With r²SCAN+rVV10, we obtain for orthorhombic perovskite calcium zirconium sulfide a density of 3.44 g/cm³, an energy above competing phases of 18 meV/atom and a cohesive energy of 5.54 eV/atom.

With HSE06@PBE, we obtain for zinc-blende cadmium telluride (No. 216) (+3.6% biaxial strain in the (001) plane, other dimensions held) a calculated smallest direct gap of 1.125 eV. Experimentally, unstrained CdTe (sphalerite, F-43m) has a band gap of 1.5 eV (at Γ).

With DFT (PBE), we obtain for Ba2CePtO6 (Fm-3m) a net magnetic moment of 0.00 μB/atom.

Calculations on BaSnTeS (P4mm) with r²SCAN+rVV10 yield a volume of 34.5 Å³/atom.